Rh$_6$Sm$_2$BC [Fm$\bar{3}$m] by PBEsol+SOC (remark: another spin order may be lower) -> total spin moment 9.76 μB/formula unit
ZrScN [R3m] by r²SCAN -> total spin moment 0.1 μB/formula unit
Zn$_2$FeMn$_5$C$_2$ [P4/mmm] by r²SCAN -> total spin moment 15.05 μB/formula unit
ScTbGe [I4/mmm] by r²SCAN -> total spin moment 6.99 μB/formula unit
Ga(TeO3)(OH) [P21/m] by vdW-DF-cx -> total spin moment 0.00 μB/formula unit
Al$_3$Mo$_2$B$_{10}$ [C2/m] by r²SCAN -> total spin moment 0.00 μB/formula unit
Bi$_{16}$Au$_{12}$La$_{11}$As [P1] by GGA-PBEsol -> total spin moment 0.00 μB/formula unit
Tl2HgZnF6 [R-3] by r²SCAN -> total spin moment 0.00 μB/formula unit
CdCa$_2$SrO$_4$ [I4/mmm] by HSE -> total spin moment 0.00 μB/formula unit
SbCl$_3$ (antimony trichloride) [I$\bar{4}$3m] by r²SCAN -> total spin moment 0.00 μB/formula unit
RuTiHf$_2$ [P4/mmm] by r²SCAN -> total spin moment 0.00 μB/formula unit
Ir$_5$SrGe$_3$ [P2$_1$/m] by r²SCAN -> total spin moment 0.00 μB/formula unit